DFT results

When NbZrTa2N4 (niobium zirconium tantalum nitride) in #25 is calculated with DFT (PBEsol), the cell volume is 85.88 Å³, the number of atoms in the cell is 8 and the volume per atom is 10.73 Å³.
We ran DFT (PBEsol) on Ba2Hf7O16 in R-3 and found that its cell volume (hexagonal axes, Z = 3) is 959.7 Å³.
We ran r2SCAN meta-GGA on cubic KClO4 in F-43m and found that its unit cell volume (24 atoms) is 415.0 Å³ and its volume per atom is 17.29 Å³.
When Cd2SeTe in R3m is calculated with r2SCAN meta-GGA, the cell volume (hexagonal axes) is 384.1 Å³, the number of formula units Z is 3 and the volume per atom is 32.01 Å³.
When Pt6CoAl2 intermetallic in #69 is calculated with r2SCAN meta-GGA, the volume of the conventional unit cell (36 atoms) is 518.6 Å³ and the volume per atom is 14.41 Å³.
We ran SevenNet-0 (machine-learned potential) on CsLi2CuS2 (cesium lithium copper sulfide) in #187 and found that its volume of the unit cell is 141.4 Å³, its number of formula units Z is 1 and its volume per atom is 23.56 Å³.
When Co4Pd in R-3m is calculated with r2SCAN meta-GGA, the cell volume (hexagonal axes, 15 atoms) is 176.6 Å³.
When KCs2AsBr6 in #225 is calculated with r2SCAN meta-GGA, the unit-cell volume is 1523 Å³ and the number of atoms in the cell is 40.